First-principles data

formula & symmetry & method & remark & result \\
\hline
Mn5 Mo1 & C2/m & r2SCAN+rVV10 & doubtful & net magnetic moment 2.56 μB/atom \\
In1 Nb1 O4 & I-4m2 & DFT (r2SCAN) & - & lowest optical phonon at the zone centre (negative if imaginary) 46.21 cm⁻¹; mean lattice thermal conductivity at 300 K 4.125 W/(m K); lattice thermal conductivity across the c axis at 300 K 5.558 W/(m K); lattice thermal conductivity along the c axis at 300 K 1.259 W/(m K); mean lattice thermal conductivity at 300 K with a single isotope of each element 4.126 W/(m K) \\
Ca2 Ge2 In1 Pd5 & P4/mbm & DFT (r2SCAN) & - & states at the Fermi level 0.38 per eV per atom \\
Lu1 Nb1 O4 & C2/m & hybrid DFT (HSE06) & - & calculated least direct gap 5.35 eV; calculated band gap with spin-orbit coupling 4.90 eV; calculated least direct gap with spin-orbit coupling 5.31 eV \\